hybrid DFT (HSE06) gives trigonal Ba₄SrMn₂O₉ in P321 a theoretical smallest direct gap of 4.00 eV.
hybrid DFT (HSE06) gives trigonal Zn₂InPS₂ in P3m1 a theoretical smallest direct gap of 1.73 eV and a theoretical band gap with SOC of 1.68 eV.
DFT (r2SCAN) gives scheelite-type NaIO₄ a theoretical smallest direct gap of 2.69 eV and a theoretical band gap with SOC of 2.66 eV.
hybrid DFT (HSE06) predicts that orthorhombic KNb₃O₈ in Cmcm has a theoretical smallest direct gap of 4.35 eV, a theoretical band gap with SOC of 4.20 eV, a volumetric mass density of 4.06 g/cc and an energy above the convex hull of competing phases of -7 meV atom⁻¹. When it is measured, the optical gap is 3.06 eV (solid-state synthesis, photocatalyst powder).
hybrid DFT (HSE06) gives rhombohedral AgScS₂ in R3m a theoretical smallest direct gap of 3.11 eV and a theoretical band gap with SOC of 2.39 eV.
hybrid DFT (HSE06) predicts that orthorhombic Rb₃Tl₄Br₇ in Cmmm has a theoretical smallest direct gap of 3.53 eV and a theoretical band gap with SOC of 2.84 eV.
hybrid DFT (HSE06) predicts that monoclinic Ca₂PbGeCl₈ in P2/m has a theoretical smallest direct gap of 4.14 eV, a theoretical band gap with SOC of 3.76 eV and a theoretical smallest direct gap including spin–orbit coupling (SOC) of 3.76 eV.
r2SCAN+rVV10 gives trigonal KNpSnBr₆ in P-31c a theoretical smallest direct gap of 1.90 eV and a theoretical band gap with SOC of 1.86 eV.
hybrid DFT (HSE06) gives triclinic C₃₀H₈F₁₀N₄ in P-1 a theoretical smallest direct gap of 1.81 eV and a theoretical band gap with SOC of 1.80 eV.
hybrid DFT (HSE06) gives orthorhombic CuPdO₃ in Cmmm a theoretical smallest direct gap of 1.41 eV.
hybrid DFT (HSE06) predicts that orthorhombic Rb₂VO(P₂O₇) in P2₁2₁2₁ has a theoretical smallest direct gap of 4.40 eV.
hybrid DFT (HSE06) predicts that tetragonal Sc₂P₃N₇ in P-42₁m has a theoretical smallest direct gap of 4.66 eV and a theoretical band gap with SOC of 4.19 eV.
r2SCAN+U+rVV10 gives CuCoGeO4 in Imma a theoretical smallest direct gap of 1.57 eV.
hybrid DFT (HSE06) predicts that rhombohedral Sc₂HfVO₆ in R3 has a theoretical smallest direct gap of 3.05 eV and a theoretical band gap with SOC of 2.90 eV.
r2SCAN+rVV10 gives orthorhombic K₂Te₃ in Pnma a theoretical smallest direct gap of 1.06 eV and a theoretical band gap with SOC of 0.80 eV.
r2SCAN+U gives monoclinic Na₂Mn₂Si₂O₇ in P2₁/c a theoretical smallest direct gap of 2.92 eV.
hybrid DFT (HSE06) predicts that orthorhombic NaLi₂Gd₂AlSi₂O₈F₄ in Ibca has a theoretical smallest direct gap of 6.23 eV, a volumetric mass density of 4.83 g/cc and an energy above the convex hull of competing phases of 49 meV atom⁻¹.
r2SCAN+rVV10 gives BaSnS3 in Pnma a theoretical smallest direct gap of 1.36 eV and a theoretical band gap with SOC of 1.15 eV.
hybrid DFT (HSE06) gives triclinic LiCu₅Al₆Si₁₁P₂₀Se₄ in P1 a theoretical smallest direct gap of 2.12 eV, a theoretical band gap with SOC of 2.00 eV, a volumetric mass density of 3.18 g/cc and an energy above the convex hull of competing phases of 39 meV atom⁻¹.
hybrid DFT (HSE06) gives KNbO2F2 in P21/m a theoretical smallest direct gap of 4.37 eV and a theoretical band gap with SOC of 4.27 eV.
hybrid DFT (HSE06) predicts that Ca4Mg4O(PO4)4F3 in C2 has a theoretical smallest direct gap of 3.48 eV.
r2SCAN+rVV10 gives TmFeO3 in Pnma (remark: 4f levels left out) a theoretical smallest direct gap of 1.62 eV.
hybrid DFT (HSE06) gives MgPt3O6 in R3 a theoretical smallest direct gap of 2.16 eV, a volumetric mass density of 10.32 g/cc and an energy above the convex hull of competing phases of 276 meV atom⁻¹.
DFT (r2SCAN) gives orthorhombic Li₂CeO₃ in Cmmm a theoretical smallest direct gap of 2.73 eV.